| compound | symmetry | case | method | remark | γ$_{surf}$ [J m⁻²] |
|---|---|---|---|---|---|
| (0 1 0) Y$_3$AlO$_6$ surface | Cmc2$_1$, No. 36 | terminated by 2 O, with O beneath | r2SCAN | - | 1.9 |
| Pb2CdS3 | Imm2 | (100) surface, 6.3 Å film | SCAN+rVV10 | doubtful: it includes the strain energy of another functional's geometry | 0.7 |
| (11$\bar{2}$2) FeBi surface | P6$_3$/mmc, No. 194 | - | r2SCAN | - | 0.3 |
| (1 1 0) iridium dioxide surface | Pa$\bar{3}$, No. 205 | O-terminated, with Ir$_2$O$_2$ beneath | r2SCAN | - | 2.3 |